Within DFT (r2SCAN), Al2Mg2Ba (space group I4/mmm) is found to have a Ba 5d contribution to N(EF) in states per eV per Ba atom of 0.56 and an Al 3p contribution to N(EF) in states per eV per Al atom of 0.70.